Simulation summary

Task: estimate the r2SCAN result for ordered BaSn1.5Ge0.5 (Pmm2).
Answer: real part of the dielectric constant at a wavelength of 633 nm 1.8 and optical dielectric constant (imaginary part, 633 nm) 13

Task: estimate the r2SCAN result for InPdPt2 (I-4m2).
Answer: real part of the dielectric constant at a wavelength of 633 nm -4.2 and optical dielectric constant (imaginary part, 633 nm) 23

Q: What does r2SCAN give for CdDyNi4 (F-43m)?
A: The real part of the dielectric constant at a wavelength of 633 nm is -12 and the optical dielectric constant (imaginary part, 633 nm) is 19.

Task: estimate the r2SCAN result for La3NiCu3 (Imm2).
Answer: real part of the dielectric constant at a wavelength of 633 nm -7.5 and optical dielectric constant (imaginary part, 633 nm) 17